Computed values

AMSET without the carriers' screening of phonons (r2SCAN's bands fitted to HSE06's, with spin-orbit coupling) gives chalcopyrite CdSiAs2 an AMSET-calculated hole mobility μ_h at 600 K of 92 cm² V⁻¹ s⁻¹, an AMSET-calculated p-type power factor maximized over carrier concentration at 600 K of 26.7 μW/(cm K²), an AMSET-predicted Seebeck coefficient α at n_h = 10¹⁹ cm⁻³ and T = 600 K of 325 uV/K, a maximum p-type thermoelectric figure of merit at 600 K (assumed κ_L) of 0.69, a hole mobility μ_h at 600 K along the second-highest-mobility axis (AMSET) of 78 cm² V⁻¹ s⁻¹ and a hole POP scattering rate at 600 K (undoped crystal) of 42.7 per ps.